With r2SCAN+rVV10, we obtain for NaNpCl5 (C2/c) a conventional cell volume of 834.4 Å³, a number of formula units Z of 4 and a volume per atom of 29.80 Å³.
Calculations on orthorhombic Y2RhPtAl4 (Amm2, No. 38) with r²SCAN yield a conventional cell volume of 304.2 Å³ and a number of atoms in the cell of 16.
Calculations on CdNb2O6 (C2/m) with r²SCAN yield a cell volume (Z = 2) of 241.3 Å³.
With r2SCAN+rVV10, we obtain for orthorhombic RaGe2Br6 (Cmmm, No. 65) a unit-cell volume of 635.6 Å³, a number of atoms in the cell of 18 and a volume per atom of 35.31 Å³.
With r2SCAN+U, we obtain for cubic Mg2CoO4 (Fd-3m, No. 227) a volume of the conventional unit cell of 574.6 Å³ and a number of atoms in the cell of 56.
Calculations on 1T-PdTe2 with LDA yield a volume of the unit cell (Z = 1) of 69.51 Å³.
With r2SCAN+D3(BJ), we obtain for trigonal Zr3S4Se2 (P31m, No. 157) a unit cell volume (9 atoms) of 213.5 Å³ and a volume per atom of 23.72 Å³.
With BEEF-vdW, we obtain for orthorhombic Ti2WGe2Si4 (C222, No. 21) a cell volume V (Z = 2) of 260.6 Å³.
Calculations on orthorhombic YIrSeS2 (Pnma, No. 62) with HSE06+D3 yield a volume of the conventional unit cell (Z = 4) of 361.4 Å³.
Calculations on rhombohedral Hf2Zr2TiN5 (R-3m, No. 166) with WC yield a unit cell volume (hexagonal axes) of 337.7 Å³ and a number of formula units Z of 3.
Calculations on monoclinic ErY3Cu4Ge4 (Pm, No. 6) with r2SCAN+rVV10 yield a unit-cell volume of 223.3 Å³ and a number of atoms in the cell of 12.
Calculations on trigonal Ag5InAsO6 (P312, No. 149) with MACE-MPA-0 (machine-learned potential) yield a volume of the conventional unit cell of 181.3 Å³ and a number of formula units Z of 1.